Simulation summary

DFT (r2SCAN) gives HfRh4Al3 (R-3m, #166) a shear modulus of 48.2 GPa, a Young's modulus of 134 GPa, a Poisson ratio of 0.39, a density of 9.74 g/cm³, a hydrostatic bulk modulus of 207 GPa and a universal anisotropy index of 4.8.